First-principles data

Task: estimate the G0W0+BSE result for Sn2HfF8 (No. 12).
Answer: binding energy of the first direct exciton 1.176 eV and 589 nm refractive index with excitonic contributions included 1.732

Task: estimate the r2SCAN result for TaRhPdPt (No. 119).
Answer: elastic modulus c11 345 GPa, elastic modulus c12 222 GPa, elastic modulus c13 217 GPa, elastic modulus c33 385 GPa, elastic modulus c44 146 GPa and elastic modulus c66 162 GPa

Task: estimate the r2SCAN result for a dilute B solute on Ge's site in ScMnGe (P-62m) (remark: with a chemical potential of -1.44 eV for the replaced atom).
Answer: solution energy relative to the elemental solute -0.48 eV

Q: What does a dielectric-dependent hybrid+SOC give for β-Al0.5In0.25Ga1.25O3/β-Al0.25Ga1.75O3 on β-Al0.5In0.25Ga1.25O3(−201)?
A: The band offset CBM(second layer) − CBM(first layer) is -0.123 eV, the calculated bandgap of the first layer is 5.127 eV and the calculated bandgap of the second layer is 5.140 eV.

Q: What does B3LYP give for Pb2Nb2O3(SeO3)4 (No. 15) (based on the r2SCAN crystal structure)?
A: The calculated band gap is 4.25 eV.
Experimentally, Pb2Nb2O3(SeO3)4 (monoclinic) has a band gap of 3.15 eV.

Q: What does r2SCAN+SOC give for C13H11N3O (No. 2)?
A: The electronic band gap at the r2SCAN+SOC level is 2.83 eV.

Task: estimate the MACE-MPA-0 (machine-learned potential) result for Ni3PdCd8 (No. 221).
Answer: lowest optical phonon frequency at Γ (imaginary shown as negative) 65.49 1/cm

Q: What does r2SCAN give for CsAcTiO4 (No. 11)?
A: The shortest Ti–O bond length is 1.79 Å, the shortest Ac–O bond length is 2.48 Å and the shortest Cs–O bond length is 3.04 Å.

Q: What does r2SCAN give for TmTc2 (P63/mmc)?
A: The ε_2^inter(0.5 eV) is 93, the ε_2^inter(0.75 eV) is 82, the ε_2^inter(1 eV) is 66, the ε_2^inter(1.25 eV) is 49, the ε_2^inter(1.5 eV) is 43 and the ε_2^inter(2 eV) is 28.

Task: estimate the the RPA on formation and cohesion (on r2SCAN's orbitals) result for Cu3TaTe4 (P-43m).
Answer: E_coh (RPA) 3.68 eV atom⁻¹ and formation energy from exact exchange plus RPA correlation (EXX+RPA) -0.337 eV atom⁻¹

Task: estimate the r2SCAN result for Sr8Rh3RuO16 (No. 82).
Answer: ΔH_f -2.27 eV atom⁻¹

Task: estimate the r2SCAN+rVV10 with HSE06 band edges result for P vacancy in Na4HgP2 (R-3m).
Answer: (+1/0) defect level above the top of the valence band 1.25 eV and (+1/0) defect level below the bottom of the conduction band 0.33 eV

Q: What does DD-RSH-CAM give for zirconium substituting for samarium in double perovskite Sr2SmSbO6 (remark: 4f levels left out)?
A: The (+1/−1) defect level above the top of the valence band is 5.68 eV and the (+1/−1) defect level below the bottom of the conduction band is 1.49 eV.

Q: What does r2SCAN give for RhPdB (No. 43)?
A: The ρλ figure of merit along the worst transport axis is 20.8 ×10⁻¹⁶ Ω m².

Q: What does r2SCAN+rVV10 give for K4NiAs2 (R-3m)?
A: The in-plane (ab) hole effective mass is 2.3 mₑ and the hole effective mass along c is 13 mₑ.

Task: estimate the r2SCAN+rVV10 shifted to the HSE06 gap result for C4H9NO4S (Pc).
Answer: threshold energy for direct absorption of 1 per micrometer 5.90 eV, calculated excess of the optical onset over the energy gap 0.45 eV, threshold energy for direct absorption of 10 per micrometer 7.22 eV, coefficient of direct absorption for 589 nm light 0.00 per μm and ideal solar cell efficiency for a 0.5 μm thick absorber with direct absorption only 0.0 %

Task: estimate the PBEsol result for RbNaSe (No. 129).
Answer: static ε_r 8.6

Q: What does r2SCAN+U give for ludwigite Ni5SnO4(BO3)2?
A: The average Ni Bader charge is 1.34 e, the average Sn Bader charge is 2.55 e, the average B Bader charge is 2.41 e and the average O Bader charge is -1.41 e.

Q: What does OFR2 give for a neutral silver self-interstitial in Sc3Ag4Ge2 (No. 157) (27-site supercell, all Δμ = 0 relative to the elemental phases) (remark: doubtful: it includes the strain energy of another functional's geometry)?
A: The E_f is 2.25 eV.

Task: estimate the revTPSS result for Sc2Ti2SiGe (No. 74) (remark: doubtful: it includes the strain energy of another functional's geometry).
Answer: excess enthalpy over a mechanical mixture of P4/nmm ScTiSi and P4/nmm ScTiGe 0.277 meV atom⁻¹

Task: estimate the r2SCAN result for Ti3Cr3Si5 (No. 12).
Answer: average Ti Bader charge 1.25 e, average Cr Bader charge 0.40 e and average Si Bader charge -0.99 e

Q: What does r2SCAN give for CuIrF6 (No. 2)?
A: The m_h at 24° to the (001) plane normal is 3.0 mₑ, the hole eff. mass (9° from bc-plane normal) is 5.2 mₑ and the hole effective mass m_h* at 24° from [010] is 6.7 mₑ.

Q: What does HSE06 give for PtZnP6 (No. 201)?
A: The ΔH_f is -0.28 eV atom⁻¹.

Q: What does HSE06 give for Pb4SnTe5 (No. 71)?
A: The ΔH_f is -0.43 eV atom⁻¹.

Task: estimate the phonons at Γ and the response to a field (r2SCAN+rVV10) result for CsInSb3As (No. 1) (temperature: 600, bands: hse06, carriers: electrons, doping: 19).
Answer: total (electronic + ionic) dielectric constant passed to AMSET 12.1 and effective polar phonon energy 11 meV

Task: estimate the r2SCAN with HSE06 band edges result for an osmium-on-magnesium antisite in LiMg4Os2H13 (No. 194) (4e site (0, 0, 0.15)) (remark: further charges may be stable).
Answer: ZPL (e⁻ capture at q = +1) 2.56 eV, Franck–Condon shift for electron capture at charge +1 0.76 eV, free-to-bound emission peak (radiative electron capture, initial q = +1) 1.80 eV and emission linewidth at 300 K for electron capture by the +1 charge state 0.62 eV

Task: estimate the r2SCAN+U result for CaAgMnCl6 (No. 163).
Answer: principal EFG component V_zz at the Ag site -0.87 ×10²¹ V/m², EFG asymmetry parameter η at the Ag site 0.00, principal EFG component V_zz at the Ca site 1.04 ×10²¹ V/m², EFG asymmetry parameter η at the Ca site 0.00, Ca quadrupolar coupling magnitude 1.02 MHz and highest Ca NQR frequency 0.219 MHz

Q: What does PBEsol give for TaMo2B2 (No. 127) (+2.4% (001) biaxial strain)?
A: The volume per atom is 12.0 Å³ per atom.

Task: estimate the r2SCAN with HSE06 band edges result for a barium-site vacancy in BaY4Si5O17 (No. 11).
Answer: ZPL (e⁻ capture at q = -1) 4.59 eV, Franck–Condon shift for electron capture at charge -1 1.36 eV, average phonon energy ⟨ħω⟩ for electron trapping at a defect of charge -1 74 meV, Huang–Rhys factor S (lower bound, electron capture, q = -1) 18.4, classical barrier for nonradiative electron capture in the -1 charge state 1.92 eV and free-to-bound emission peak (radiative electron capture, initial q = -1) 3.23 eV

Q: What does r2SCAN give for Pd4InSb3 (No. 44)?
A: The calculated E_g^SOC is 0.00 eV.

Q: What does MACE-MPA-0 (machine-learned potential) give for NaAuC2 (C2/m)?
A: The volume per atom is 18.4 Å³ per atom.

Task: estimate the r2SCAN+rVV10 result for RbAuI2 (R-3m).
Answer: principal EFG component V_zz at the Rb site 2.10 ×10²¹ V/m², EFG asymmetry parameter η at the Rb site 0.00, Rb quadrupolar coupling magnitude 6.79 MHz, highest Rb NQR frequency 3.39 MHz, principal EFG component V_zz at the I site 48.7 ×10²¹ V/m² and EFG asymmetry parameter η at the I site 0.00